Calculated properties

Task: estimate the LDA result for Cs3 H3 K1 Na2 P3 (space group R3) (remark: doubtful: it includes the strain energy of another functional's geometry).
Answer: energy of mixing ΔE_mix (reference states: CsNaPH and CsKPH, both in space group P3m1) 0.862 meV/atom